TiV2C [Cmcm], dilute Cl solute by r2SCAN => C-site substitutional solution enthalpy of Cl -0.65 eV, E_sol(Cl_C) at the solubility limit 2.13 eV, relaxation volume of Cl on the C site 7.2 Å^3